When potassium magnesium cadmium antimonide (K$_{2}$MgCdSb$_{2}$) (P$\bar{4}$m2) is calculated with PET-OMAD-S (machine-learned potential), the G$_{VRH}$ is 14.01 GPa, the Young's modulus E in the Hill approximation is 34.99 GPa, the C11 is 52.32 GPa, the C12 is 9.60 GPa, the C13 is 13.12 GPa and the C33 is 35.16 GPa.

When HfZrRhCu (F-43m) is calculated with DFT-r2SCAN, the absorption cross section per particle volume (C$_{abs}$/V) for a small sphere immersed in water, 400 to 700 nm is 22 μm²/μm³ and the absorption cross section per particle volume (C$_{abs}$/V) for a small sphere immersed in water, 700 to 1350 nm is 5.4 μm²/μm³.

When CuAg$_{2}$AsO$_{4}$ (P1) is calculated with DFT-r2SCAN, the formation energy is -0.77 eV/atom.

When interstitial Cl at the NiSi$_{0.5}$Ge$_{0.5}$(10$\bar{1}$)/Si$_{0.5}$Ge$_{0.5}$(111) interface (2D concentration of 1.88×10¹⁴ atoms per cm²) is calculated with DFT-HSE06 (remark: an idealized interface; the same calculation in r2SCAN failed its lab check), the interface segregation energy with respect to a bulk-like site in Si$_{0.5}$Ge$_{0.5}$ is -2.17 eV, the interface segregation energy with respect to a bulk-like site in NiSi$_{0.5}$Ge$_{0.5}$ is -3.64 eV, the partitioning energy (bulk NiSi$_{0.5}$Ge$_{0.5}$ minus bulk Si$_{0.5}$Ge$_{0.5}$) is 1.47 eV and the change in n-type Schottky barrier height (doped − undoped) is 0.29 eV.